Q: What does LDA give for double perovskite Ba2MgWO6 [Fm-3m]?
A: The calculated band gap is 2.9 eV.

Q: What does r²SCAN+D4 give for triclinic Hg3Sb2F12 [P-1]?
A: The cell volume per atom is 18 A^3/atom.

Q: What does r²SCAN give for L12-ordered CuAu3?
A: The mass per unit volume is 16.85 g/cm3, the formation energy with respect to competing phases is 6 meV/atom, the atomisation energy per atom is 3.56 eV/atom and the total DOS at the Fermi energy is 0.27 per eV per atom.

Q: What does LAK give for F_O (site 1 of 3) in monoclinic Te2GeO6 [P2_1/c] (8.33% F doping)?
A: The calculated ε(lowest unoccupied) − ε(highest occupied) is 1.723 eV.

Q: What does r²SCAN give for orthorhombic Ni4GaAs [Pmn2_1]?
A: The mass per unit volume is 9.02 g/cm3, the formation energy with respect to competing phases is 40 meV/atom, the atomisation energy per atom is 4.31 eV/atom and the total DOS at the Fermi energy is 0.56 per eV per atom.

Task: estimate the GGA-PBE result for orthorhombic FeTa2O6 [Fddd].
Answer: mass per unit volume 7.31 g/cm3, formation energy with respect to competing phases 53 meV/atom, atomisation energy per atom 6.83 eV/atom and total DOS at the Fermi energy 0.29 per eV per atom
When FeTa2O6 (tapiolite, P42/mnm) is measured, the density is 7.9 g/cm³.

Q: What does r²SCAN give for a (11-20)-oriented surface of rhombohedral In2PAs [R3m] (6.4 Å thick)?
A: The conduction band minimum below the vacuum level is 4.4 eV.

Q: What does r²SCAN give for orthorhombic TiZnAl [Cmmm]?
A: The cell volume per atom is 15 A^3/atom.